Calculated properties

r2SCAN gives ZrAs8O18 (space group C2/c) an average Zr Bader charge of 2.80 e, an average As Bader charge of 2.38 e and an average O Bader charge of -1.22 e.
r2SCAN gives SrAg₂As₂ (space group I4/mmm) an average Sr Bader charge of 1.46 e, an average Ag Bader charge of -0.01 e and an average As Bader charge of -0.72 e.
r2SCAN+rVV10 gives Y6PtTe3S2 (space group C2/m) an average Y Bader charge of 1.74 e, an average Pt Bader charge of -2.82 e, an average Te Bader charge of -1.44 e and an average S Bader charge of -1.63 e.
r2SCAN+rVV10 gives SrRuSb₂ (space group P4/nmm) an average Sr Bader charge of 1.40 e, an average Ru Bader charge of -0.54 e and an average Sb Bader charge of -0.43 e.
r2SCAN gives Y₅Mn₂C₇ (space group Cmmm) an average Y Bader charge of 1.75 e, an average Mn Bader charge of 0.77 e and an average C Bader charge of -1.47 e.
r2SCAN gives MgNi2Zn (space group I4/mmm) an average Mg Bader charge of 1.58 e, an average Ni Bader charge of -0.74 e and an average Zn Bader charge of -0.09 e.
r2SCAN gives Sr₂RhPd₃In₄ (space group P-4m2) an average Sr Bader charge of 1.43 e, an average Rh Bader charge of -0.85 e, an average Pd Bader charge of -0.97 e and an average In Bader charge of 0.22 e.
r2SCAN+rVV10 predicts that Tl2BeSiTe4 (space group I-42m) has an average Tl Bader charge of 0.48 e, an average Be Bader charge of 1.54 e, an average Si Bader charge of 0.87 e and an average Te Bader charge of -0.84 e.
r2SCAN predicts that CuAg2Zn (space group Imm2) has an average Cu Bader charge of 0.02 e, an average Ag Bader charge of -0.15 e and an average Zn Bader charge of 0.29 e.
r2SCAN gives LuOsO₄ (space group P-1) an average Lu Bader charge of 2.25 e, an average Os Bader charge of 2.38 e and an average O Bader charge of -1.16 e.
r2SCAN predicts that HfTiMn2Ir2Al2 (space group P-4m2) has an average Hf Bader charge of 1.52 e, an average Ti Bader charge of 1.38 e, an average Mn Bader charge of 0.11 e, an average Ir Bader charge of -3.07 e and an average Al Bader charge of 1.51 e.
r2SCAN gives LaPtAuSn₂ (space group P4/nmm) an average La Bader charge of 1.62 e, an average Pt Bader charge of -1.51 e, an average Au Bader charge of -0.92 e and an average Sn Bader charge of 0.40 e.